According to HISS, Zr₆ScGa₂P₃ [C2/m, monoclinic] has a volume of the unit cell of 485.4 Å³ and a number of atoms in the cell of 24. According to SevenNet-0 (machine-learned potential), TiSn₃S₇Te [R3m, rhombohedral] has a volume of the unit cell (hexagonal axes, Z = 3) of 872.7 Å³. According to DFT (PBE), SnSi₄C₅ [I4̄m2, tetragonal] has a volume of the unit cell of 230.7 Å³ and a number of formula units Z of 2. According to DFT (PBEsol), TiRh₂Al₃ [P4/mmm, tetragonal] has a volume of the unit cell (6 atoms) of 84.34 Å³. At the r²SCAN+rVV10 level, La₃YAs₄ [Cmmm, orthorhombic] shows a volume of the unit cell (Z = 2) of 451.0 Å³. According to DFT (r2SCAN), Mg₃La₃Cu₂AuZn₃ [Imm2, orthorhombic] has a volume of the unit cell (Z = 2) of 517.5 Å³ and a volume per atom of 21.56 Å³. At the DFT (r2SCAN) level, YAl₂AsSe₆ [P1, triclinic] shows a volume of the unit cell (Z = 1) of 273.7 Å³. According to DFT-LDA, Hg4SiGe3Te4 [P3m1] has a volume of the unit cell (12 atoms) of 297.0 Å³ and a volume per atom of 24.75 Å³. At the DFT (PBEsol) level, ZrPtGe [F4̄3m, cubic] shows a volume of the unit cell (12 atoms) of 230.1 Å³ and a volume per atom of 19.18 Å³. At the DFT (PBEsol) level, MgZn₅Se₆ [P6̄2m, hexagonal] shows a volume of the unit cell (12 atoms) of 268.5 Å³. At the PET-OMat-S (machine-learned potential) level, NbTiGe₂ [Pmmm, orthorhombic] shows a volume of the unit cell (4 atoms) of 66.74 Å³ and a volume per atom of 16.69 Å³. According to DFT (r2SCAN), rock-salt SrO [Fm-3m] has a volume of the unit cell (8 atoms) of 138.1 Å³. At the SevenNet-0 (machine-learned potential) level, NbWCN [Amm2, orthorhombic] shows a volume of the unit cell (16 atoms) of 179.0 Å³ and a volume per atom of 11.19 Å³. According to DFT (r2SCAN), TaRhP [P-62m] has a volume of the unit cell of 127.8 Å³, a number of formula units Z of 3 and a volume per atom of 14.20 Å³. At the PET-OMat-S (machine-learned potential) level, TiWMoAl₅ [P4/mmm, tetragonal] shows a volume of the unit cell (Z = 1) of 124.9 Å³ and a volume per atom of 15.61 Å³. At the DFT (PBEsol) level, Cs₂Ba₂Cl₃Br₃ [Pmm2, orthorhombic] shows a volume of the unit cell (10 atoms) of 439.3 Å³. At the GFN1-xTB (tight binding) level, In7AlP8 [R3m] shows a volume of the unit cell (hexagonal axes) of 1243 Å³ and a number of formula units Z of 3. According to DFT (PBEsol), RbPrS₂ [R3̄m, rhombohedral] has a volume of the unit cell (hexagonal axes, 12 atoms) of 338.0 Å³ and a volume per atom of 28.17 Å³. At the DFT (r2SCAN) level, InMo₃O₆ [Cm, monoclinic] shows a volume of the unit cell of 303.8 Å³ and a number of formula units Z of 2. At the MACE-MPA-0 (machine-learned potential) level, AlNbO₄ [P4̄m2, tetragonal] shows a volume of the unit cell (6 atoms) of 61.34 Å³ and a volume per atom of 10.22 Å³. According to r²SCAN+SOC, Na2LaBiSe4 [P2/m] has a volume of the unit cell (8 atoms) of 222.5 Å³. According to DFT (PBEsol), Ga₅Al₃Sb₂As₆ [Amm2, orthorhombic] has a volume of the unit cell of 772.4 Å³, a number of formula units Z of 2 and a volume per atom of 24.14 Å³. At the hybrid DFT (HSE06) level, Rb₂KBF₆ [Fm3̄m, cubic] shows a volume of the unit cell of 594.0 Å³ and a number of atoms in the cell of 40. According to DFT (r2SCAN), PN₂H [P2₁2₁2₁, orthorhombic] has a volume of the unit cell (16 atoms) of 154.9 Å³.